1. Ti5Ru6Sn in Immm: DFT (r2SCAN) per-atom electron population of the occupied Sn(5p) states 2.9, Sn 5p-band center vs. E_F (occupied states) -4.29 eV